First-principles data

r²SCAN gives Ag₃Zn (space group #187) a cell volume (4 atoms) of 66.20 Å³ and a volume per atom of 16.55 Å³.
r2SCAN+rVV10 predicts that Ag(S8)2(AsF6) (space group C2/c) has a cell volume of 1997 Å³ and a number of formula units Z of 4.
SevenNet-l3i5+D3(BJ) (machine-learned potential) predicts that alpha-PtO₂ (space group #164) has a cell volume (3 atoms) of 35.63 Å³.
r²SCAN gives MnGaRuO6 (space group P42nm) a cell volume of 178.7 Å³ and a number of atoms in the cell of 18.
rigid-ion Morse (force field) gives BaZrO3 (space group I4/mcm) (remark: doubtful) a cell volume (Z = 4) of 295.6 Å³.
MACE-MPA-0 (machine-learned potential) predicts that Ba₂SrFeSn₂O₉ (space group #156) has a cell volume (15 atoms) of 209.5 Å³ and a volume per atom of 13.97 Å³.
r2SCAN+rVV10 gives SrTe₃ (space group #123) a cell volume of 138.7 Å³ and a number of atoms in the cell of 4.
rev-vdW-DF2 predicts that Ti2CdC (space group P63/mmc) has a cell volume (Z = 2) of 118.3 Å³.
r2SCAN+rVV10 predicts that Bi₂CrAlO₆ (space group #146) has a cell volume (hexagonal axes, 30 atoms) of 341.5 Å³.
HSE06 predicts that Sc₃Pb (space group #194) has a cell volume of 189.1 Å³ and a number of atoms in the cell of 8.
r2SCANh gives MgCdBe₂Te₄ (space group #156) a cell volume (8 atoms) of 225.1 Å³.
r²SCAN gives olivine-type Mg₂SiS₄ (space group #62) a cell volume (28 atoms) of 560.6 Å³.